Q: What does DFT-PBEsol give for rhombohedral NiLa$_2$Te in R-3m?
A: The θ$_D$ from elastic constants is 177.9 K.

Q: What does DFT-PBEsol give for trigonal Cd$_4$Mg$_2$S$_3$Se$_3$ in P3m1?
A: The θ$_D$ from elastic constants is 213.8 K.

Q: What does DFT-PBEsol give for orthorhombic Os$_2$YLaGe$_2$Si$_4$ in Amm2?
A: The θ$_D$ from elastic constants is 346.2 K.

Q: What does DFT-PBEsol give for orthorhombic Ti$_2$ZrHfN$_4$ in Pmmm?
A: The θ$_D$ from elastic constants is 698.4 K.

Task: estimate the DFT-PBEsol result for trigonal Mg$_5$CaAs$_4$ in P-3m1.
Answer: θ$_D$ from elastic constants 351.8 K

Task: estimate the PET-OMat-S (machine-learned potential) result for orthorhombic GaAuLa in Imm2.
Answer: θ$_D$ from elastic constants 218.4 K

Task: estimate the DFT-PBEsol result for orthorhombic Ga$_5$InPSb$_5$ in Pmm2.
Answer: θ$_D$ from elastic constants 251.6 K

Task: estimate the PET-OMAD-S (machine-learned potential) result for monoclinic TlYS$_2$ in C2/m.
Answer: θ$_D$ from elastic constants 244.5 K